DFT results

* Hf2TiSiO8 (I-4m2, #119): MACE-MPA-0+D3(BJ) (machine-learned potential) conventional cell volume 277.6 Å³, number of formula units Z 2
* La2AuCuAl6 (P4mm): PET-OMat-S (machine-learned potential) conventional cell volume 204.1 Å³, number of atoms in the cell 10